DFT results

tetragonal Al5AsSb4 [I-4] / GGA-PBEsol / cell volume (20 atoms) 558.4 Å³
TaZrCoSi2 [C2/m] / PET-OMat-S (machine-learned potential) / cell volume 301.4 Å³ / number of atoms in the cell 20 / volume per atom 15.07 Å³
tetragonal AgNi4La2Sb3 [P-4m2] / MACE-MPA-0 (machine-learned potential) / cell volume 200.5 Å³ / number of atoms in the cell 10
rutile niobium dioxide / GGA-PBEsol / cell volume 69.91 Å³ / number of formula units Z 2